formula  space group  case  method  result
AmOBr (americium oxybromide)  P4/nmm, #129  at 600 kelvin  r2SCAN+rVV10  frequency at which the normalised accumulated lattice thermal conductivity for 100 nm crystallites reaches 50% 62 cm⁻¹; frequency at which the normalised accumulated lattice thermal conductivity for 100 nm crystallites reaches 90% 357 cm⁻¹
In6Se7  P2_1/m, #11  at 300 kelvin  r2SCAN+rVV10  frequency at which the normalised accumulated lattice thermal conductivity for 100 nm crystallites reaches 50% 35 cm⁻¹; frequency at which the normalised accumulated lattice thermal conductivity for 100 nm crystallites reaches 90% 117 cm⁻¹
BP  R-3m  at 300 K  r²SCAN  frequency at which the normalised accumulated lattice thermal conductivity for 100 nm crystallites reaches 50% 275 cm⁻¹; frequency at which the normalised accumulated lattice thermal conductivity for 100 nm crystallites reaches 90% 408 cm⁻¹
CdZr4(PO4)6  R-3  at 300 K  r²SCAN  frequency at which the normalised accumulated lattice thermal conductivity for 100 nm crystallites reaches 90% 285 cm⁻¹
Pr2SnS5  Pbam  at 300 K  r²SCAN  frequency at which the normalised accumulated lattice thermal conductivity for 100 nm crystallites reaches 50% 70 cm⁻¹; frequency at which the normalised accumulated lattice thermal conductivity for 100 nm crystallites reaches 90% 162 cm⁻¹
TiSnO4  I-4m2, #119  at 300 kelvin  r²SCAN  frequency at which the normalised accumulated lattice thermal conductivity for 100 nm crystallites reaches 50% 110 cm⁻¹; frequency at which the normalised accumulated lattice thermal conductivity for 100 nm crystallites reaches 90% 282 cm⁻¹
Y3RhO6  R-3, #148  at 300 kelvin  r²SCAN  frequency at which the normalised accumulated lattice thermal conductivity for 100 nm crystallites reaches 50% 87 cm⁻¹; frequency at which the normalised accumulated lattice thermal conductivity for 100 nm crystallites reaches 90% 204 cm⁻¹
Li2W2O7 (lithium ditungstate)  P-1, #2  at 600 kelvin  r²SCAN  frequency at which the normalised accumulated lattice thermal conductivity for 100 nm crystallites reaches 50% 45 cm⁻¹; frequency at which the normalised accumulated lattice thermal conductivity for 100 nm crystallites reaches 90% 229 cm⁻¹
MgMn2F6  R-3, #148  at 300 kelvin  r2SCAN+U  frequency at which the normalised accumulated lattice thermal conductivity for 100 nm crystallites reaches 50% 55 cm⁻¹; frequency at which the normalised accumulated lattice thermal conductivity for 100 nm crystallites reaches 90% 171 cm⁻¹
ZnSc2S4  Fd-3m, #227  at 600 kelvin  r²SCAN  frequency at which the normalised accumulated lattice thermal conductivity for 100 nm crystallites reaches 50% 68 cm⁻¹; frequency at which the normalised accumulated lattice thermal conductivity for 100 nm crystallites reaches 90% 169 cm⁻¹
Yb4OCl6  P63mc  at 300 K  r²SCAN  frequency at which the normalised accumulated lattice thermal conductivity for 100 nm crystallites reaches 50% 25 cm⁻¹; frequency at which the normalised accumulated lattice thermal conductivity for 100 nm crystallites reaches 90% 186 cm⁻¹
LaTaN3  Cm, #8  at 300 kelvin  r²SCAN  frequency at which the normalised accumulated lattice thermal conductivity for 100 nm crystallites reaches 50% 79 cm⁻¹; frequency at which the normalised accumulated lattice thermal conductivity for 100 nm crystallites reaches 90% 319 cm⁻¹
Y3CuGeSe7  P6_3, #173  at 600 kelvin  r²SCAN  frequency at which the normalised accumulated lattice thermal conductivity for 100 nm crystallites reaches 50% 35 cm⁻¹; frequency at which the normalised accumulated lattice thermal conductivity for 100 nm crystallites reaches 90% 112 cm⁻¹
Ac2GeCl2  P-3m1  at 300 K  r2SCAN+rVV10  frequency at which the normalised accumulated lattice thermal conductivity for 100 nm crystallites reaches 50% 46 cm⁻¹; frequency at which the normalised accumulated lattice thermal conductivity for 100 nm crystallites reaches 90% 117 cm⁻¹
InAl4S7  Pmn2_1, #31  at 600 kelvin  r²SCAN  frequency at which the normalised accumulated lattice thermal conductivity for 100 nm crystallites reaches 50% 44 cm⁻¹; frequency at which the normalised accumulated lattice thermal conductivity for 100 nm crystallites reaches 90% 181 cm⁻¹
MgCoF4  I41md  at 300 K  r2SCAN+U  frequency at which the normalised accumulated lattice thermal conductivity for 100 nm crystallites reaches 50% 108 cm⁻¹; frequency at which the normalised accumulated lattice thermal conductivity for 100 nm crystallites reaches 90% 266 cm⁻¹